Formula; Space group; Case; Method; Result
CoLiC4O4; P-43m; at 8 GPa; HSE06+BSE; "energy of the first bright exciton 3.234 eV; refractive index at 589 nm including excitonic effects 1.875"
osmium oxide (OsO4); I-42m; -; HSE06+BSE; energy of the first bright exciton 2.601 eV